| Crystal | Space group | Theory | Result |
|---|---|---|---|
| Np(PO4)F2 | Pmmn | r²SCAN+rVV10 | effective mass of electrons in the layer plane 17 mₑ; electron density-of-states effective mass 13 mₑ; effective DOS Nc (T = 300 K) 1.2e+21 cm⁻³; CB1–CB2 separation within the CBM spin channel 0.00 eV; energy separation to the opposite-spin conduction band minimum 0.50 eV; hole mass 4.6 mₑ |
| Ti3OCl7 | Cm | r²SCAN+U+rVV10 | effective mass of electrons in the layer plane 43 mₑ; electron density-of-states effective mass 24 mₑ; effective DOS Nc (T = 300 K) 3e+21 cm⁻³; CB1–CB2 separation within the CBM spin channel 0.01 eV; hole mass 17 mₑ; mh* (∥ layers) 12 mₑ |